First-principles data

PET-OMAD-S (machine-learned potential) run on Ba3GeSe4 [P4/mmm, No. 123] finished: unit cell volume = 259.5 Å³, number of atoms in the cell = 8